Crystal	Symmetry	Method	Energy above hull (E_hull) [meV atom⁻¹]	Cohesion energy [eV per atom]	Crystal density [g/cm3]	Formation energy E_f calculated with spin–orbit coupling (SOC) [eV per atom]
RbKPaBr₆	No. 163	r2SCAN+rVV10	43	3.79	3.79	-1.838